[HSE06+SOC] MoN2 (molybdenum nitride) [P-6m2], hole transport: peak τ-scaled power factor σS²/τ at 300 K = 3.5 ×10¹⁰ W/(m K² s), peak τ-scaled power factor σS²/τ at 600 K = 12 ×10¹⁰ W/(m K² s), peak τ-scaled power factor σS²/τ at 900 K = 26 ×10¹⁰ W/(m K² s)
[r²SCAN+SOC] RbSr(CO3)F [P-6m2], hole transport: peak τ-scaled power factor σS²/τ at 300 K = 11 ×10¹⁰ W/(m K² s), peak τ-scaled power factor σS²/τ at 600 K = 20 ×10¹⁰ W/(m K² s), peak τ-scaled power factor σS²/τ at 900 K = 24 ×10¹⁰ W/(m K² s)